Q: What does r2SCAN give for NbCoIr in P63/mmc (remark: With all its spins parallel, the crystal lies 16 meV per spin above this order in r2SCAN, which is far less than in the model. So its spins don't follow the model, and none of these values can be relied on)?
A: The MFA critical temperature Tc is 248 K, the magnon bandwidth is 283 meV and the highest magnon speed is 35 km s⁻¹.

Q: What does r2SCAN with HSE06 band edges give for interstitial N in Si?
A: The no. of unpaired e⁻ (charge +1) is 0.00, the no. of unpaired e⁻ (charge 0) is 1 and the no. of unpaired e⁻ (charge -1) is 0.00.

Task: estimate the r2SCAN result for RbBC4N4 in #88 (remark: The slope is steeper than 3 meV/K, far beyond any that we have tested, so it's doubtful).
Answer: constant-volume temperature coefficient of the bandgap at room temperature -3.18 meV/K, zero-point vibrational correction to the bandgap without lattice expansion -912 meV and electron-phonon renormalization of the band gap at room temperature (fixed lattice) -1614 meV

Task: estimate the r2SCAN result for ScMg3Pd2 in Fd-3m.
Answer: main component Vzz of the EFG tensor at Sc -2.17 ×10²¹ V/m², asymmetry parameter η of the Sc EFG tensor 0.00, absolute value of the nuclear quadrupole coupling constant of scandium 11.5 MHz, max. NQR freq. (Sc) 2.47 MHz, main component Vzz of the EFG tensor at Mg -1.70 ×10²¹ V/m² and asymmetry parameter η of the Mg EFG tensor 0.39

Task: estimate the r2SCAN result for Ca2LaAg2Sn2 in #166.
Answer: ρ × λ (worst axis) 41.9 ×10⁻¹⁶ Ω m²

Task: estimate the optB86b-vdW result for Ba3Sr2Pb2Te4 in #166.
Answer: net magnetization 0.0 μ_B/atom

Q: What does r2SCAN+U give for Sr2TaMoO6 in #14?
A: The net magnetization is 0.0 μ_B/atom.

Q: What does r2SCAN+rVV10 give for Ce4Sb3 in #220?
A: The average Ce Bader charge is 1.28 e and the average Sb Bader charge is -1.71 e.